{"compound": "LuIn2Sn", "space_group": "P4/mmm", "method": "DFT (r2SCAN)", "colour CIELAB (L*)": 87, "colour CIELAB (a*)": -1, "colour CIELAB (b*)": 0.00, "colour CIELAB (C*)": 1}
{"compound": "Nb₂ZrB₆", "space_group": "P6/mmm, #191", "method": "DFT (r2SCAN)", "colour CIELAB (L*)": 80, "colour CIELAB (a*)": 3, "colour CIELAB (b*)": 15, "colour CIELAB (C*)": 16}